First-principles data

Q: What does r2SCAN+rVV10 give for hexagonal MoN(11-20)/monoclinic AlGa3N4(010) [wurtzite (11-20)]?
A: The minimum interfacial distance is 1.91 angstrom and the dipole potential step across the interface is 0.35 eV.

Task: estimate the r2SCAN result for monoclinic HfSi2O6 (C2/c).
Answer: αe 6.65 and mean longitudinal optical phonon energy 83 meV

Q: What does r2SCAN+rVV10 give for orthorhombic Ba2PdS3 (Immm)?
A: The mean Bader basin volume V_Bader of Ba is 26.4 Å3, the mean Bader basin volume V_Bader of Pd is 22.0 Å3 and the mean Bader basin volume V_Bader of S is 28.6 Å3.

Task: estimate the r2SCAN result for tetragonal CuCoAlSe4 (P4_122) (at 600 K) (remark: metallic, and in good metals electrons carry most of the heat; the lattice part leaves out scattering by electrons, so may be too high).
Answer: a-axis κph within one 100 nm crystallite 2.4 W/m·K, lattice thermal conductivity along the b axis within a single 100 nm grain 2.4 W/m·K and phonon thermal conductivity in the c direction inside one 100 nm grain 2.5 W/m·K